Calculated properties

We ran r2SCAN+rVV10 on Ca$_4$P$_2$Te (space group I$\bar{4}$2d) and found that its u$_{rms}$,∥c(Ca, 298 K) is 0.100 angstrom, its root-mean-square displacement of calcium perpendicular to the c axis at 298 K is 0.107 angstrom, its u$_{rms}$,∥c(P, 298 K) is 0.089 angstrom, its root-mean-square displacement of phosphorus perpendicular to the c axis at 298 K is 0.101 angstrom, its u$_{rms}$,∥c(Te, 298 K) is 0.094 angstrom and its root-mean-square displacement of tellurium perpendicular to the c axis at 298 K is 0.092 angstrom.
When hcp zirconium is calculated with r2SCAN, the u$_{rms}$,∥c(Zr, 298 K) is 0.084 angstrom and the root-mean-square displacement of zirconium perpendicular to the c axis at 298 K is 0.089 angstrom.
We ran r2SCAN+rVV10 on LiBa2AlS4 (space group P21/m) and found that its root mean square displacement (RMSD) of Li along the crystallographic a axis at 298 K is 0.121 angstrom, its root mean square displacement (RMSD) of Li along the crystallographic b axis at 298 K is 0.130 angstrom, its u$_{rms}$,∥c(Li, 298 K) is 0.143 angstrom, its root mean square displacement (RMSD) of Ba along the crystallographic a axis at 298 K is 0.100 angstrom, its root mean square displacement (RMSD) of Ba along the crystallographic b axis at 298 K is 0.134 angstrom and its u$_{rms}$,∥c(Ba, 298 K) is 0.089 angstrom.
When RbNdW2O8 (space group C2/c) is calculated with r2SCAN, the root mean square displacement (RMSD) of Rb along the crystallographic a axis at 298 K is 0.114 angstrom, the root mean square displacement (RMSD) of Rb along the crystallographic b axis at 298 K is 0.112 angstrom, the u$_{rms}$,∥c(Rb, 298 K) is 0.111 angstrom, the root mean square displacement (RMSD) of Nd along the crystallographic a axis at 298 K is 0.073 angstrom, the root mean square displacement (RMSD) of Nd along the crystallographic b axis at 298 K is 0.064 angstrom and the u$_{rms}$,∥c(Nd, 298 K) is 0.069 angstrom.
We ran r2SCAN+rVV10 on Ga$_2$Mg$_2$S$_4$Se (space group P$\bar{3}$m1) and found that its u$_{rms}$,∥c(S, 298 K) is 0.098 angstrom and its root-mean-square displacement of sulfur perpendicular to the c axis at 298 K is 0.097 angstrom.
When monoclinic double perovskite strontium yttrium niobate is calculated with r2SCAN, the root mean square displacement (RMSD) of Sr along the crystallographic a axis at 298 K is 0.086 angstrom, the root mean square displacement (RMSD) of Sr along the crystallographic b axis at 298 K is 0.089 angstrom, the u$_{rms}$,∥c(Sr, 298 K) is 0.088 angstrom, the root mean square displacement (RMSD) of Y along the crystallographic a axis at 298 K is 0.064 angstrom, the root mean square displacement (RMSD) of Y along the crystallographic b axis at 298 K is 0.063 angstrom and the u$_{rms}$,∥c(Y, 298 K) is 0.065 angstrom.
We ran r2SCAN+rVV10 on ZrSnS3 (space group Pnma) and found that its root mean square displacement (RMSD) of Zr along the crystallographic a axis at 298 K is 0.105 angstrom, its root mean square displacement (RMSD) of Zr along the crystallographic b axis at 298 K is 0.087 angstrom, its u$_{rms}$,∥c(Zr, 298 K) is 0.111 angstrom, its root mean square displacement (RMSD) of Sn along the crystallographic a axis at 298 K is 0.123 angstrom, its root mean square displacement (RMSD) of Sn along the crystallographic b axis at 298 K is 0.112 angstrom and its u$_{rms}$,∥c(Sn, 298 K) is 0.172 angstrom.
When hexagonal titanium diboride is calculated with r2SCAN, the u$_{rms}$,∥c(Ti, 298 K) is 0.045 angstrom, the root-mean-square displacement of titanium perpendicular to the c axis at 298 K is 0.045 angstrom, the u$_{rms}$,∥c(B, 298 K) is 0.061 angstrom and the root-mean-square displacement of boron perpendicular to the c axis at 298 K is 0.053 angstrom.
We ran r2SCAN+U on Ga2VMoO6 (space group C2/c) and found that its root mean square displacement (RMSD) of Ga along the crystallographic a axis at 298 K is 0.065 angstrom, its root mean square displacement (RMSD) of Ga along the crystallographic b axis at 298 K is 0.072 angstrom, its u$_{rms}$,∥c(Ga, 298 K) is 0.076 angstrom, its root mean square displacement (RMSD) of V along the crystallographic a axis at 298 K is 0.067 angstrom, its root mean square displacement (RMSD) of V along the crystallographic b axis at 298 K is 0.066 angstrom and its u$_{rms}$,∥c(V, 298 K) is 0.064 angstrom.
When CrVO5 (space group Pnma) is calculated with r2SCAN+U, the root mean square displacement (RMSD) of Cr along the crystallographic a axis at 298 K is 0.084 angstrom, the root mean square displacement (RMSD) of Cr along the crystallographic b axis at 298 K is 0.074 angstrom, the u$_{rms}$,∥c(Cr, 298 K) is 0.081 angstrom, the root mean square displacement (RMSD) of V along the crystallographic a axis at 298 K is 0.075 angstrom, the root mean square displacement (RMSD) of V along the crystallographic b axis at 298 K is 0.078 angstrom and the u$_{rms}$,∥c(V, 298 K) is 0.091 angstrom.
When Zr3AlC (space group Cmcm) is calculated with r2SCAN, the root mean square displacement (RMSD) of Zr along the crystallographic a axis at 298 K is 0.063 angstrom, the root mean square displacement (RMSD) of Zr along the crystallographic b axis at 298 K is 0.065 angstrom, the u$_{rms}$,∥c(Zr, 298 K) is 0.064 angstrom, the root mean square displacement (RMSD) of Al along the crystallographic a axis at 298 K is 0.093 angstrom, the root mean square displacement (RMSD) of Al along the crystallographic b axis at 298 K is 0.078 angstrom and the u$_{rms}$,∥c(Al, 298 K) is 0.072 angstrom.
When GaMg$_2$N$_4$Ta (space group Pmn2$_1$) is calculated with r2SCAN, the root mean square displacement (RMSD) of Mg along the crystallographic a axis at 298 K is 0.071 angstrom, the root mean square displacement (RMSD) of Mg along the crystallographic b axis at 298 K is 0.070 angstrom, the u$_{rms}$,∥c(Mg, 298 K) is 0.080 angstrom, the root mean square displacement (RMSD) of Ga along the crystallographic a axis at 298 K is 0.063 angstrom, the root mean square displacement (RMSD) of Ga along the crystallographic b axis at 298 K is 0.065 angstrom and the u$_{rms}$,∥c(Ga, 298 K) is 0.068 angstrom.
When NaBrO2·3H2O (space group P-1) is calculated with r2SCAN+rVV10, the root mean square displacement (RMSD) of Br along the crystallographic a axis at 298 K is 0.198 angstrom, the root mean square displacement (RMSD) of Br along the crystallographic b axis at 298 K is 0.225 angstrom, the u$_{rms}$,∥c(Br, 298 K) is 0.167 angstrom, the root mean square displacement (RMSD) of O along the crystallographic a axis at 298 K is 0.178 angstrom, the root mean square displacement (RMSD) of O along the crystallographic b axis at 298 K is 0.163 angstrom and the u$_{rms}$,∥c(O, 298 K) is 0.174 angstrom.
We ran r2SCAN+rVV10 on Cl$_2$H$_8$N$_4$Zn (space group C2/m) and found that its root mean square displacement (RMSD) of Zn along the crystallographic a axis at 298 K is 0.153 angstrom, its root mean square displacement (RMSD) of Zn along the crystallographic b axis at 298 K is 0.127 angstrom, its u$_{rms}$,∥c(Zn, 298 K) is 0.098 angstrom, its root mean square displacement (RMSD) of N along the crystallographic a axis at 298 K is 0.136 angstrom, its root mean square displacement (RMSD) of N along the crystallographic b axis at 298 K is 0.128 angstrom and its u$_{rms}$,∥c(N, 298 K) is 0.108 angstrom.
When Ca$_2$OSc$_2$Si$_2$ (space group I4/mmm) is calculated with r2SCAN, the u$_{rms}$,∥c(Ca, 298 K) is 0.089 angstrom, the root-mean-square displacement of calcium perpendicular to the c axis at 298 K is 0.095 angstrom, the u$_{rms}$,∥c(Sc, 298 K) is 0.088 angstrom, the root-mean-square displacement of scandium perpendicular to the c axis at 298 K is 0.076 angstrom, the u$_{rms}$,∥c(Si, 298 K) is 0.079 angstrom and the root-mean-square displacement of silicon perpendicular to the c axis at 298 K is 0.081 angstrom.
We ran r2SCAN+U on delafossite palladium cobaltate (space group R$\bar{3}$m) and found that its u$_{rms}$,∥c(Co, 298 K) is 0.048 angstrom, its root-mean-square displacement of cobalt perpendicular to the c axis at 298 K is 0.048 angstrom, its u$_{rms}$,∥c(Pd, 298 K) is 0.050 angstrom, its root-mean-square displacement of palladium perpendicular to the c axis at 298 K is 0.064 angstrom, its u$_{rms}$,∥c(O, 298 K) is 0.055 angstrom and its root-mean-square displacement of oxygen perpendicular to the c axis at 298 K is 0.061 angstrom.
When CdN$_3$O$_6$Rb (space group R3) is calculated with r2SCAN, the u$_{rms}$,∥c(O, 298 K) is 0.161 angstrom and the root-mean-square displacement of oxygen perpendicular to the c axis at 298 K is 0.159 angstrom.
We ran r2SCAN+rVV10 on Ba$_5$Bi$_3$ (space group P6$_3$/mcm) and found that its u$_{rms}$,∥c(Ba, 298 K) is 0.179 angstrom, its root-mean-square displacement of barium perpendicular to the c axis at 298 K is 0.130 angstrom, its u$_{rms}$,∥c(Bi, 298 K) is 0.148 angstrom and its root-mean-square displacement of bismuth perpendicular to the c axis at 298 K is 0.107 angstrom.
When BaCr$_2$NiO$_8$ (space group R$\bar{3}$) is calculated with r2SCAN+U, the u$_{rms}$,∥c(Ba, 298 K) is 0.116 angstrom, the root-mean-square displacement of barium perpendicular to the c axis at 298 K is 0.098 angstrom, the u$_{rms}$,∥c(Ni, 298 K) is 0.090 angstrom, the root-mean-square displacement of nickel perpendicular to the c axis at 298 K is 0.077 angstrom, the u$_{rms}$,∥c(Cr, 298 K) is 0.084 angstrom and the root-mean-square displacement of chromium perpendicular to the c axis at 298 K is 0.075 angstrom.